Q: What does r2SCAN+rVV10 give for RbSe6 [#15]?
A: The N_4p(E_F) of Se in states/(eV·Se atom) is 0.13.

Q: What does r2SCAN with HSE06 band edges give for a zinc interstitial in Mo2Zn3O9 [#11] (defect formation energy minimized over growth conditions) (remark: further charges may be stable)?
A: The defect formation energy ΔH_D,q (q = +2, E_F = E_V) is -3.20 eV, the defect formation energy ΔH_D,q (q = +1, E_F = E_V) is 0.01 eV and the defect formation energy ΔH_D,q (q = 0, E_F = E_V) is 3.29 eV.

Task: estimate the r2SCAN+U result for Rb2BiCo3F12 [C2/m].
Answer: magnitude of the Bi quadrupole coupling constant 312 MHz and maximum bismuth nuclear quadrupole resonance (NQR) frequency 51.8 MHz

Q: What does r2SCAN meta-GGA give for Zn2NF [#33]?
A: The NLO coefficient d_powder is 0.95 pm/V, the maximum SHG coefficient d for parallel pump and harmonic polarizations is 1.56 pm/V and the Miller coefficient is 0.070 pm/V.

Q: What does HSE06 hybrid DFT give for C6H14Cl3N2NaO8 [P-1]?
A: The calculated direct gap E_g^dir is 4.47 eV and the calculated E_g (with SOC) is 4.43 eV.

Task: estimate the r2SCAN meta-GGA result for In5AlP2As3Sb [#6].
Answer: compression modulus 61 GPa

Task: estimate the PET-OMat-S (machine-learned potential) result for Co6TiZr2Sc3 [#65] (biaxially strained by -2.4% in the (001) plane).
Answer: strain-induced change in total energy 11.27 meV atom⁻¹ and half-trace of the in-plane stress tensor (compression negative) -4.682 GPa

Q: What does r2SCAN meta-GGA give for EuOs4B4 [P42/n]?
A: The net spin moment is 0.64 Bohr magnetons per atom.

Q: What does DFT-LDA give for ZnSr2O3 [#164]?
A: The formation energy from the elements is -2.64 eV atom⁻¹.

Task: estimate the r2SCAN meta-GGA result for BaLa8Co4 [I4/m].
Answer: compression modulus 29 GPa

Task: estimate the r2SCAN + SOC result for Ru2FeAl [P4/mmm].
Answer: magnetic anisotropy constant K 2.33 MJ/m³ and MAE 0.76 meV per magnetic atom

Q: What does OFR2 give for Hg3CdSTe3 [#38]?
A: The calculated energy gap is 0.00 eV.